## ordered Mg0.5Cd0.5S (space group P-4m2), under biaxial strain of +1% in the (001) plane
GW (G0W0 from PBE) results
calculated band gap: 3.33 eV

## Ag2CuTi (space group P3m1)
LDA results
calculated band gap: 0.00 eV

## MnTc2O8 (space group C2/c)
HSE06 results
calculated band gap: 2.72 eV

## Ta2MoSn (space group P4_2/mmc)
r2SCAN results
calculated band gap: 0.00 eV

## PdSCl (space group C2/m)
r²SCAN+rVV10 results
calculated band gap: 0.75 eV

## Ca3Rh2Cd4 (space group P-62m)
r2SCAN results
calculated band gap: 0.00 eV

## Ba2LuSbO6 (space group Fm-3m)
HSE06 results
calculated band gap: 5.50 eV

## Rb8(O2)Br6 (space group I4/mmm)
DD-r²SCANH with spin-orbit coupling results
calculated band gap: 5.45 eV

## B1 strontium sulfide
PBE results
calculated band gap: 2.55 eV
observed: band gap = 4.1 eV (298 K)

## ZrS2 (space group Pa-3)
GFN1-xTB (tight binding) results
calculated band gap: 0.51 eV
observed: ZrS2 (C6, P-3m1): band gap = 1.68 eV (indirect)

## HfP2O6F2 (space group P-3m1)
HSE06 results
calculated band gap: 6.73 eV

## LaSbN2I2 (space group Pmm2)
vdW-DF results
calculated band gap: 0.00 eV

## CsPb2ClF4 (space group P4mm)
HSE06 results
calculated band gap: 4.74 eV

## K2Li2SiSe4 (space group C222)
HSE06 results
calculated band gap: 2.83 eV

## Li3AlCl6 (space group R3)
HSE06 results
calculated band gap: 6.56 eV

## HgIn2Te2 (space group R-3m)
r²SCAN+rVV10 results
calculated band gap: 0.15 eV

## BaAgAs (space group P63/mmc)
B3PW91 results
calculated band gap: 0.94 eV

## SrLaNi3CuP4 (space group Pmm2)
r2SCAN results
calculated band gap: 0.00 eV

## Ba4Cd3O4S3 (space group R3m)
HSE06 results
calculated band gap: 2.93 eV

## PbPtF4 (space group I4/mcm)
HSE06 results
calculated band gap: 3.59 eV

## LuMoN3 (space group Pna2_1)
HSE06 results
calculated band gap: 1.99 eV

## CaF2 (space group Pnma)
HSE06 results
calculated band gap: 9.83 eV
observed: CaF2 (fluorite, Fm-3m): band gap = 12.0 eV

## Ti3Ni3GaSi2 (space group P-62m)
PBE results
calculated band gap: 0.00 eV

## ordered CaTe0.75S0.25 (space group Pm-3m)
SCAN results
calculated band gap: 2.09 eV